{"formula": "gallium vanadate", "sg": "Pmn2₁, No. 31", "xc": "r2SCAN+U", "conventional cell volume (24 atoms) [Å³]": 242.2, "volume per atom [Å³]": 10.09}
{"formula": "LuTaTc₂", "sg": "Fm3̄m, No. 225", "xc": "r²SCAN", "unit cell volume (Z = 4) [Å³]": 272.5}
{"formula": "TaOSe", "sg": "Cmmm", "xc": "r²SCAN", "volume of the conventional unit cell (12 atoms) [Å³]": 198.5}
{"formula": "Ga₂B₅As₂Sb₅", "sg": "R3m, No. 160", "xc": "PET-OMat-S (machine-learned potential)", "conventional cell volume (hexagonal axes, 42 atoms) [Å³]": 829.0}